compound & space group & system & method & remark & result \\
\hline
Mg3UN4 & I4/mmm & - & DFT-r2SCAN & - & average QTAIM atomic volume of Mg 4.9 Å^3; average QTAIM atomic volume of U 14.5 Å^3; average QTAIM atomic volume of N 15.5 Å^3 \\
LaB6 & Pm-3m & - & BEEF-vdW & - & theoretical energy band gap 0.0 eV \\
Ag2CdSnSe2S2 & Fmm2 & point defect V_{S} & r2SCAN+rVV10 with HSE06 band edges & further charges may be stable & (+2/0) CTL above the VBM 0.12 eV; (+2/0) CTL below the CBM 0.78 eV \\
Y2Rh3PdGa4 & P-4m2 & - & DFT-r2SCAN & - & interband ε_2 at 3 eV 9.8; interband ε_2 at 5 eV 5.9 \\